DFT results

| Crystal | Space group | Case | Functional | Calculated band gap [eV] | measured |
|---|---|---|---|---|---|
| Ni5In | Cmmm | no spin | r²SCAN-L | 0.0 | - |
| Ce5O4N | I4/m | - | r2SCAN | 0.0 | - |
| Pt4Zr4CN | C2/m | - | HSE12s | 0.0 | - |
| Zr2N | I41/amd | +4.5% biaxial strain in the (001) plane, other dimensions held | HSE06 | 0.0 | - |
| Mg2IrH7 | R-3m, No. 166 | - | HSE06 | 5.1 | - |
| GeTe2 | P2_1/c, No. 14 | - | r²SCAN+rVV10 | 0.8 | GeTe2 (phase not stated): optical gap 0.82 eV (film, annealed at 100 °C, partly crystallised, Tauc plot) |
| TiCo2Al5 | I4/mmm | - | HSE06 | 0.0 | - |
| Sr2HfS4 | Pbam, No. 55 | - | HSE06 | 2.4 | - |
| CoRh2F11 | Iba2, No. 45 | - | HSE06 | 0.0 | - |
| Rb5AgC2O6F2 | Pm | - | HSE06 | 3.8 | - |
| MoBr6 | R-3, No. 148 | at 2 gigapascals | r²SCAN+rVV10 | 0.2 | - |
| Cs2InCmI6 | Fm-3m, No. 225 | - | HSE06 | 2.6 | - |